Q: What does r²SCAN give for HfNiC (P-62m)?
A: The DOS at EF with SOC is 0.13 per eV per atom and the cohesive energy per atom with spin-orbit coupling (SOC) is 6.43 eV atom⁻¹.

Q: What does r²SCAN give for La₄PdSn₃ (Pmm2)?
A: The DOS at EF with SOC is 0.63 per eV per atom.

Q: What does r²SCAN give for YPd₇Au₄ (P-1)?
A: The DOS at EF with SOC is 0.31 per eV per atom.

Q: What does r²SCAN give for Ir₄Zn (I4/m)?
A: The DOS at EF with SOC is 0.48 per eV per atom and the cohesive energy per atom with spin-orbit coupling (SOC) is 5.47 eV atom⁻¹.

Q: What does r2SCAN+U give for Sr₂NiPtO₆ (P2₁/c)?
A: The DOS at EF with SOC is 0.30 per eV per atom.

Q: What does r²SCAN give for Pd₂CuAu (P4/mmm)?
A: The DOS at EF with SOC is 0.52 per eV per atom.

Q: What does r²SCAN give for Pd₉AuTe₂ (P4/mmm)?
A: The DOS at EF with SOC is 0.59 per eV per atom.

Task: estimate the r²SCAN result for Hf₅NbC₅ (C2/m).
Answer: DOS at EF with SOC 0.26 per eV per atom and cohesive energy per atom with spin-orbit coupling (SOC) 7.70 eV atom⁻¹

Task: estimate the r²SCAN result for hexagonal diamond Sn.
Answer: DOS at EF with SOC 0.02 per eV per atom

Q: What does r2SCAN+rVV10 give for NiFeTe (P-3m1)?
A: The DOS at EF with SOC is 0.51 per eV per atom.

Task: estimate the r²SCAN result for Pd₂AuIn₂ (Cmc2₁).
Answer: DOS at EF with SOC 0.32 per eV per atom

Q: What does r2SCAN+rVV10 give for Fr₂Pd₂AuAs₂ (C2/m)?
A: The DOS at EF with SOC is 0.28 per eV per atom.

Task: estimate the r2SCAN+rVV10 result for CoTh2Br2 (C2/m).
Answer: DOS at EF with SOC 0.55 per eV per atom

Task: estimate the r²SCAN result for SrAuAl (P2₁3).
Answer: DOS at EF with SOC 0.25 per eV per atom

Task: estimate the r2SCAN+rVV10 result for In₃SbTe₂ (I4/mmm).
Answer: DOS at EF with SOC 0.30 per eV per atom

Q: What does r2SCAN+rVV10 give for Ba₃Cu₂Zn₂Sb₄ (P-3m1)?
A: The DOS at EF with SOC is 0.02 per eV per atom.